Simulation summary

When Mn4Co8Sn3Si in R-3m is calculated with r2SCAN, the atomic volume is 13 A^3/atom. When Ba2SnBiP in P21/m is calculated with r2SCAN+rVV10, the 44 component of the elastic stiffness tensor in Voigt notation is 7.8 GPa, the 55 component of the elastic stiffness tensor in Voigt notation is 7.5 GPa, the 66 component of the elastic stiffness tensor in Voigt notation is 6.5 GPa, the 15 component of the elastic stiffness tensor in Voigt notation is -4.7 GPa, the 25 component of the elastic stiffness tensor in Voigt notation is 1.2 GPa and the 35 component of the elastic stiffness tensor in Voigt notation is 3.0 GPa. We ran r2SCAN on GdRh2Si2 in I4/mmm and found that its ħω_p (intraband, unscreened) is 3.26 eV, its lowest plasmon excitation energy is 17.82 eV, its plasmonic figure of merit −ε′/ε″ at 633 nm is 0.10, its solar absorptivity of the opaque material is 43 %, its VLT (10 nm film) is 30 % and its width of the hyperbolic region is 0.00 eV. When AlInN2(010) [wurtzite (10-10)] with a trigonal SiO2(10-10) overlayer is calculated with r2SCAN+rVV10, the shortest film–substrate distance is 1.76 Å. We ran r2SCAN on Fe2Pt3Zn in P4/mmm and found that its mean Bader charge on iron atoms is 0.81 e, its mean Bader charge on platinum atoms is -0.75 e and its mean Bader charge on zinc atoms is 0.62 e. In the lab, Ti2GeC (phase not stated) shows a resistivity of 30 μΩ cm (298 K, bulk sample, RRR 3.2). When Ti2GeC in R-3m is calculated with r2SCAN, the intrinsic resistivity at 300 K is 39 uOhm cm. We ran r2SCAN on Sc4AgNi2Zn in R-3m and found that its atomic volume is 17 A^3/atom. When YRh2Sn in I4/mmm is calculated with r2SCAN, the n(Y 4d) per atom summed over filled states is 2.2, the occupied Y 4d band centre relative to E_F is -3.10 eV, the n(Rh 4d) per atom summed over filled states is 8.4, the occupied Rh 4d band centre relative to E_F is -2.63 eV, the n(Sn 5s) per atom summed over filled states is 1.3 and the occupied Sn 5s band centre relative to E_F is -8.46 eV.